Calculated properties

Ba2MgAu3In4 (#115) was studied in r2SCAN, where its ρλ along the worst axis equals 26.7 ×10⁻¹⁶ Ω m².